First-principles data

With r2SCAN+rVV10, we obtain for Cs3Y3ZrSe8 in R-3m a ΔHf of -1.95 eV per atom.